HSE06+D3 gives Cs8Li4Ga3AlAs8 (C2) a cell volume (48 atoms) of 1271 Å³ and a volume per atom of 26.48 Å³.
LAK gives HfV2C3 (P-3m1) a cell volume (6 atoms) of 61.59 Å³.
HSE06 gives CaLaIrCu (P3m1) a cell volume (Z = 1) of 99.09 Å³.
r²SCAN predicts that Na3Rh4Si4 (I-43m) has a cell volume (22 atoms) of 392.5 Å³.
CAM-B3LYP predicts that Li6TaNb4VCo6Al6 (P1) has a cell volume of 308.8 Å³ and a number of formula units Z of 1.
r²SCAN gives Na4Tl9Bi3 (Pm-3m) a cell volume (16 atoms) of 476.2 Å³ and a volume per atom of 29.76 Å³.
LDA predicts that MgCuPI (Pmm2) has a cell volume (Z = 1) of 99.22 Å³.
PBEsol gives Mn4BC (I422) a cell volume of 100.1 Å³, a number of atoms in the cell of 12 and a volume per atom of 8.343 Å³.
PBEsol gives In3PAsSb (Imm2) a cell volume of 351.3 Å³, a number of atoms in the cell of 12 and a volume per atom of 29.27 Å³.
r²SCAN gives indium monobismuthide (P4/mmm) a cell volume (2 atoms) of 59.73 Å³ and a volume per atom of 29.86 Å³.
PBEsol gives Ba2MgSb2 (Cmc21) a cell volume (20 atoms) of 742.8 Å³.
r²SCAN predicts that CaCuOSe (P4/nmm) has a cell volume (8 atoms) of 159.7 Å³.
r2SCAN+rVV10 predicts that Pb4SnTe5 (I4/mmm) has a cell volume (20 atoms) of 674.8 Å³ and a volume per atom of 33.74 Å³.
r²SCAN predicts that Sr4Cd2N (I41/amd) has a cell volume of 855.7 Å³ and a number of atoms in the cell of 28.
HSE06 gives La2MgGeO6 (R-3) a cell volume (hexagonal axes) of 350.4 Å³, a number of formula units Z of 3 and a volume per atom of 11.68 Å³.
r²SCAN predicts that spinel zinc thiochromite (Fd-3m) has a cell volume of 1002 Å³ and a number of formula units Z of 8.